compound & space group & theory & colour parameter L* & CIELAB a* & b* value & chroma in the CIE L*a*b* colour space \\
\hline
Sc$_6$Ru$_5$Si & Cmmm, #65 & r²SCAN & 73 & 1 & 4 & 5 \\
TiVC2 & R-3m & r²SCAN & 74 & 0.00 & -7 & 7 \\